crystal  space group  case  functional  remark  result  expt.
tetragonal AcNbO4  I41/a  -  hybrid DFT (HSE06)  -  computed smallest direct band-gap energy E_g,dir 6.07 eV  -
(1 0 0)-oriented monoclinic AgPdZr2F11 surface  C2/m  top layer F, then F and 2 F  DFT (r2SCAN)  -  offset of the empty surface band minimum below the bulk CBM 0.92 eV; half the trace of the surface stress tensor (tensile positive) 0.5 N/m  -
(0 0 1)-oriented tetragonal Y2Rh3AuCd2 surface  P-4m2  -  r2SCAN+rVV10  -  vacuum work function 4.24 eV  -
(1 0 -1)-oriented monoclinic TaAs2 surface  C2/m  top layer As, then As and Ta  DFT (r2SCAN)  -  half the trace of the surface stress tensor (tensile positive) 2.2 N/m  -
Mg2Pd9As  P4/mmm  -  DFT (r2SCAN)  -  V_zz at the Mg nucleus 0.17 ×10²¹ V/m²; electric field gradient asymmetry η at the magnesium nucleus 0.00; Mg NQCC (absolute value) 0.805 MHz; highest nuclear quadrupole resonance frequency of magnesium 0.241 MHz; V_zz at the As nucleus 1.10 ×10²¹ V/m²; electric field gradient asymmetry η at the arsenic nucleus 0.00  -
scheelite-type ZrGeO4  -  -  G₀W₀@r2SCAN (with r2SCAN's spin-orbit coupling added)  -  computed min. direct gap (G0W0, incl. SOC) 6.48 eV; computed G₀W₀+SOC gap difference E_g(direct) − E_g(fundamental) 0.16 eV  -
tetragonal SrCuO2  -  -  DFT (r2SCAN)  -  percent change in lattice parameter a per 1% change in volume 0.24; percent expansion of the c axis for 1% volume expansion 0.53  -
tetragonal CH4N2Se  P-421m  -  r2SCAN+D3(BJ)  doubtful  hole effective mass (harmonic mean over directions) 2.182 m_0  -
BaAgGa6  P4/mmm  -  DFT (r2SCAN)  -  phonon-limited resistivity at 300 K along the most conductive direction (r2SCAN) 20.79 μΩ cm; resistivity anisotropy ρ_max/ρ_min (r2SCAN) 2.52; phonon-limited resistivity at 77 K from the Ziman formula (r2SCAN) 5.07 μΩ cm; temperature coefficient of resistivity (TCR) due to electron-phonon scattering at 300 K, calculated with r2SCAN 0.349 % per K; r2SCAN Drude scattering time τ at 300 K 8.1 fs; intraband plasma energy at the r2SCAN level 4.82 eV  -
TlIF6  R-3m  -  WC  -  hole effective mass (harmonic mean over directions) 4.553 m_0  -
monoclinic Sr8RhAu2  C2/m  -  DFT (r2SCAN)  -  Fermi-level DOS projected onto Sr 4d orbitals (per eV per Sr atom) 0.60; Fermi-level DOS projected onto Rh 4d orbitals (per eV per Rh atom) 0.14; Fermi-level DOS projected onto Au 5d orbitals (per eV per Au atom) 0.025  -
rhombohedral Ge8Te7Se  R3m  -  hybrid DFT (HSE06)  -  computed band gap including spin-orbit coupling 0.53 eV  -
orthorhombic W2RhIr  Pmmm  -  DFT (r2SCAN)  -  ρλ figure of merit along the worst transport axis 9.35 ×10⁻¹⁶ Ω m²  -
tetragonal Ti2VZnN  P4/mmm  -  DFT (r2SCAN)  -  E_form -0.90 eV/atom  -
kyawthuite (BiSbO4)  C2/c  Si on Sb's site, in the growth that favours it most  r2SCAN with HSE06 band edges  -  formation energy ΔE_f with the Fermi level at the center of the bandgap 2.42 eV  -
scheelite-type BaMoO4  I41/a  -  DFT (r2SCAN)  doubtful  electron effective mass 2.51 m_0  -
triclinic CsTaH2Cl8  P-1  -  r2SCAN+rVV10  -  electron effective mass 4.40 m_0  -
rhombohedral Ba12Ga7O  R-3  -  DFT (r2SCAN)  -  volumetric mass density 4.57 g/cm³  -
monoclinic SrPd4P6  C2/c  -  DFT (r2SCAN)  -  b-axis hole mass m_h,b 0.33 m_0; m* of holes at 8° from the a-axis 0.38 m_0; m* of holes at 8° from the normal to (001) 0.80 m_0  -
Ho8Rh5C12  C2/m  -  DFT (r2SCAN)  -  modulus of rigidity 65.3 GPa; E 167 GPa; Poisson's ratio σ 0.28; volumetric mass density 9.21 g/cm³; B 120 GPa; universal anisotropy index A^U 0.47  -
orthorhombic Fr2CoS2  Ibam  -  r2SCAN+rVV10  -  number of electrons in occupied 3d states per Co atom 7.4; centroid of the occupied Co 3d PDOS (E_VBM = 0) -2.22 eV; number of electrons in occupied 3p states per S atom 5.2; centroid of the occupied S 3p PDOS (E_VBM = 0) -2.35 eV  -
rhombohedral Cs2NpIr3O12  R-3m  -  DFT (r2SCAN)  -  net magnetization 0.02 μB/atom  -
hexagonal MgPdO3  P63/mmc  -  MACE-MPA-0 (machine-learned potential)  -  frequency of the lowest Γ-point optical mode (negative values denote imaginary frequencies) -92.51 cm^-1  -
CuAlTeS  Cc  -  DFT (r2SCAN)  -  bulk modulus 69 GPa  -
monoclinic Cu2CdGeSe4  C2  -  DFT (r2SCAN)  -  volumetric mass density 5.616 g/cm³; mean distance to the closest neighbouring atom 2.437 Å  Cu2CdGeSe4 (stannite, I-42m): density = 5.707 g/cm³ (300 K, X-ray)
two-layer SbSe2 slab  -  -  r2SCAN+rVV10  this method failed a lab check: work of separation  work of adhesion 0.315 J/m^2  -
BaSrPuO6  P312  -  DFT (r2SCAN)  -  V_zz at the Ba nucleus 2.15 ×10²¹ V/m²; electric field gradient asymmetry η at the barium nucleus 0.00; Ba NQCC (absolute value) 12.3 MHz; highest nuclear quadrupole resonance frequency of barium 6.14 MHz; V_zz at the Sr nucleus 8.86 ×10²¹ V/m²; electric field gradient asymmetry η at the strontium nucleus 0.00  -
cubic GaSb (110) covered by tetragonal CuAl2 (110)  -  -  r2SCAN+rVV10  this method failed a lab check: work of separation  interfacial work of separation 1.03 J/m^2  -
orthorhombic ScAgGaSn  Pmmm  -  vdW-DF2  -  electronic density of states near the Fermi level (within about 0.2 eV) 0.475 states/eV per atom; mean Fermi velocity ⟨v_F⟩ 6.327 10⁵ m/s; polarization-averaged intraband plasma energy 5.272 eV; ρ_0λ averaged over transport directions 13.40 10⁻¹⁶ Ω m²  -
Tutton salt Tl2Co(SeO4)2·6H2O  -  -  r2SCAN+U  -  magnetisation μ_0M 0.098 T  -
monoclinic CaPtInSn  C2/m  -  DFT (r2SCAN)  -  reflectance dip wavelength 530 nm; R_min at the reflectivity dip 50 %  -
InSb2Te4  R-3m  -  r2SCAN+rVV10  -  barrier height for layer gliding 2.42 meV Å⁻²; interlayer sliding barrier (at the harder gap if there are two) 2.42 meV Å⁻²  -